Simulation summary

According to DFT (r2SCAN), W₂CuGaAl₄ (P4₂/mcm) has a magnetic moment of 0.0 μ_B/atom.
According to DFT (r2SCAN), TmCuB₅O₁₀ (Ibam) has a conduction-band effective mass along b of 26 mₑ and a m_e* along c of 39 mₑ.
According to LDA (VWN), rock salt gallium nitride (Fm3̄m) has a calculated lowest direct band-gap energy E_dir of 2.892 eV. When GaN (P63mc) is measured, the band gap is 3.44 eV (direct).
At the DFT (r2SCAN) level, ScFe2B2 (I4/mmm) shows an intraband plasma frequency of 4.41 eV, an rms electron group velocity at E_F of 4.70 ×10⁵ m/s, an electrical resistivity times electron MFP of 12.6 ×10⁻¹⁶ Ω m², a plasma frequency along the direction where it is lowest of 4.37 eV, an ω_p,max of 4.48 eV and a product of resistivity and electron mean free path along the most favourable axis of 12.2 ×10⁻¹⁶ Ω m².
According to revTPSS, lanthanum hexaboride (LaB₆) (Pm3̄m) has a shear modulus of a randomly oriented polycrystal of 136 GPa, an aggregate Young's modulus of 326 GPa, an isotropic Poisson's ratio of 0.198, an elastic constant C11 of 489 GPa, an elastic constant C12 of 25.8 GPa and an elastic constant C13 of 25.8 GPa. As measured, it has a Young's modulus of 400 GPa, a Poisson's ratio of 0.2, a C11 of 474 GPa (single crystal, 200 K, ultrasonic) and a C12 of 18.2 GPa (single crystal, 300 K, sound velocity).
At the DFT (r2SCAN) level, Sr₂AuSn (P2₁/m) shows a ΔH_f of -0.8 eV/atom.
According to r²SCAN+rVV10, K₄MnU₃S₁₂ (Im3̄m) has a μ_0M of 0.11 T.
At the DFT (r2SCAN) level, CaZn₃S₄ (Cmc2₁) (without spin polarization) shows a mean atomic volume of 21 A^3/atom.
According to DFT (r2SCAN), Zr₄Nb₂C₃Sb₃ (C2/c) has a n(Zr 4d) per atom summed over filled states of 3.0, a n(Nb 4d) per atom summed over filled states of 4.1, a band center ε_4d − E_F of occupied Nb states of -2.92 eV, a n(C 2p) per atom summed over filled states of 3.3, a band center ε_2p − E_F of occupied C states of -3.64 eV and a n(Sb 5s) per atom summed over filled states of 1.5.
According to DFT (PBEsol), HfPtNiZn (F-43m) (+2% biaxial strain in the (111) plane) has a lowest zone-center optical phonon frequency (negative if imaginary) of 92.80 cm-1.
At the DFT (r2SCAN) level, Zr₂Rh₂Al (Immm) shows an absorptive part of the interband relative permittivity at 0.5 eV of 51, an absorptive part of the interband relative permittivity at 0.75 eV of 46, an absorptive part of the interband relative permittivity at 1 eV of 37, an absorptive part of the interband relative permittivity at 1.25 eV of 25, an absorptive part of the interband relative permittivity at 1.5 eV of 23 and an absorptive part of the interband relative permittivity at 2 eV of 16.
At the GFN1-xTB (tight binding) level, Ga₅P₂As₂Sb (R3m) (at p = 6 GPa) shows a mean atomic volume of 22 A^3/atom.
At the hybrid DFT (HSE06) level, Ho3Ga5O12 (Ia-3d) (remark: 4f levels left out) shows a calculated electronic band gap of 5.3 eV.
According to r²SCAN+SOC, LiBeBr₃ (P2₁/m) has a hole-band spin splitting of 0.00 meV, a spin-splitting coefficient α_VB of 0.00 eV Å, a conduction-band spin splitting of 0.00 meV and a conduction band spin splitting parameter α_c of 0.00 eV Å.
At the r²SCAN+U+rVV10 shifted to the HSE06 gap level, Rb₂MoOCl₅ (I4mm) shows a static index of refraction (electronic only) of 1.86, an optical dielectric constant of 3.47, a n at 589 nm of 1.93, a double refraction at long wavelengths of 0.036, a birefringence at a wavelength of 589 nm of 0.044 and a reciprocal dispersive power of 15.
According to r²SCAN+rVV10, silver indium telluride (AgInTe₂) (Pna2₁) has an elastic modulus c44 of 11.4 GPa, an elastic modulus c55 of 10.7 GPa and an elastic modulus c66 of 12.9 GPa.